{"compound": "In3AlP2Sb2", "space_group": "P3m1, No. 156", "method": "LAK", "volume of the unit cell [Å³]": 241.5, "number of atoms in the cell": 8}
{"compound": "ordered Hf0.5Zr0.5O2", "space_group": "P2_1/c, No. 14", "method": "PET-OMat-S (machine-learned potential)", "volume of the unit cell (12 atoms) [Å³]": 154.6}
{"compound": "Sc2Y", "space_group": "I4/mmm, No. 139", "method": "LDA", "volume of the unit cell (6 atoms) [Å³]": 147.6}
{"compound": "GdRh2Si2", "space_group": "I4/mmm", "method": "r2SCAN+D3", "volume of the unit cell (Z = 2) [Å³]": 161.7}
{"compound": "YThB2N2", "space_group": "Pmma, No. 51", "method": "r²SCAN", "volume of the unit cell [Å³]": 152.5, "number of formula units Z": 2, "volume per atom [Å³]": 12.71}
{"compound": "TlHgAlF6", "space_group": "Imma, No. 74", "method": "r²SCAN", "volume of the unit cell (36 atoms) [Å³]": 537.8}
{"compound": "ThMn2Fe3", "space_group": "P6mm, No. 183", "method": "r²SCAN", "volume of the unit cell [Å³]": 95.82, "number of atoms in the cell": 6, "volume per atom [Å³]": 15.97}
{"compound": "AuAlSe2", "space_group": "I-42d", "method": "MACE-MPA-0 (machine-learned potential)", "volume of the unit cell (16 atoms) [Å³]": 398.7, "volume per atom [Å³]": 24.92}
{"compound": "AlSi3C3N", "space_group": "Pmn2_1, No. 31", "method": "r²SCAN", "volume of the unit cell (32 atoms) [Å³]": 331.5}
{"compound": "TaPO", "space_group": "P21/c", "method": "MACE-MPA-0 (machine-learned potential)", "volume of the unit cell (12 atoms) [Å³]": 172.8}
{"compound": "ZnBeSe2", "space_group": "Pm, No. 6", "method": "r²SCAN", "volume of the unit cell (16 atoms) [Å³]": 318.1}
{"compound": "Mn3Al", "space_group": "Fm-3m", "method": "SevenNet-l3i5 (machine-learned potential)", "remark": "not the ground state", "volume of the unit cell [Å³]": 186.4, "number of atoms in the cell": 16}